{"compound": "Ag₃Mg₂USe₆", "space_group": "C2/m, #12", "method": "HSE06", "computed band-gap energy [eV]": 1.41}
{"compound": "CsMn₂SnBr₈", "space_group": "P3̄, #147", "method": "r²SCAN+U+rVV10", "energy above the convex hull [meV/atom]": 111, "crystallographic density D_x [g/cm3]": 4.26, "formation enthalpy with spin-orbit coupling [eV/atom]": -1.165}
{"compound": "Y2GaTe", "space_group": "R-3m", "method": "TM", "computed band-gap energy [eV]": 0.00}
{"compound": "Ba3Sc4O9", "space_group": "R-3m", "system": "Mg on Sc's site, site 6c at 0 0 0.28, in the growth that favours it most", "method": "r²SCAN with HSE06 band edges", "formation energy at the VBM for charge state +1 [eV]": 1.16}
{"compound": "CaRu₂O₅", "space_group": "Immm, #71", "method": "r2SCAN", "crystallographic density D_x [g/cm3]": 6.37, "signed distance to the hull of all other phases (positive above) [meV/atom]": 288, "atomization energy per atom [eV/atom]": 5.07, "DOS at the Fermi level [per eV per atom]": 0.32}
{"compound": "InCuS", "space_group": "R3̄m, #166", "method": "r2SCAN", "crystallographic density D_x [g/cm3]": 5.210, "mean distance to the closest neighbouring atom [Å]": 2.342, "lattice parameter a [Å]": 6.111, "length of lattice vector c [Å]": 24.88, "average distance from the S site to its first coordination shell [Å]": 2.144}
{"compound": "HfGe₂SiO₈", "space_group": "Cmmm, #65", "method": "r2SCAN", "directionally averaged hole effective mass (harmonic mean) [mₑ]": 1.710}
{"compound": "LiBO2", "space_group": "I-42d", "system": "temperature: 300, grain: 20, mass of: Li, mass: 1.0", "method": "Boltzmann equation in the hybrid HSE06, with Li's mass set to 1", "relative coherence contribution to the lattice thermal conductivity at 300 K (BTE, HSE06, mass of one element modified) [%]": 0.52, "relative contribution of four-phonon processes to the scattering of heat-carrying modes at 300 K, from the HSE06 Boltzmann transport equation with the atomic mass of one element modified [%]": 1.5, "Λ_50% of κ_L accumulation (300 K, BTE, HSE06, one element's mass changed) [nm]": 116.4, "a-axis lattice thermal conductivity at 300 K (BTE, HSE06, atomic mass of one element modified) [W/m-K]": 79.81, "κ_L along b at 300 K (BTE, HSE06, one element's mass modified) [W/m-K]": 79.81, "HSE06 phonon thermal conductivity in the c direction at 300 K from the Boltzmann transport equation with the mass of one atomic species changed [W/m-K]": 83.93}
{"compound": "SrCdCu4O6", "space_group": "Pmm2", "method": "MACE-MPA-0 (machine-learned potential)", "bulk modulus B_0 [GPa]": 72}
{"compound": "Ti₅Ga₂P₂", "space_group": "Cmce, #64", "method": "r2SCAN", "Im ε_inter at ħω = 0.5 eV": 53, "Im ε_inter at ħω = 0.75 eV": 37, "Im ε_inter at ħω = 1 eV": 38, "Im ε_inter at ħω = 1.25 eV": 31, "Im ε_inter at ħω = 1.5 eV": 24, "Im ε_inter at ħω = 2 eV": 20}
{"compound": "LiTaIrAl", "space_group": "F4̄3m, #216", "method": "r2SCAN", "electron band mass [mₑ]": 0.36}
{"compound": "NaBaP", "space_group": "P6̄2m, #189", "method": "GW (G₀W₀@r²SCAN)", "computed direct gap E_g^dir [eV]": 1.81, "Z_VBM": 0.74, "renormalisation factor Z at the conduction-band minimum": 0.78, "computed band gap including spin-orbit coupling [eV]": 1.81, "computed lowest direct energy gap with spin–orbit effects [eV]": 1.81}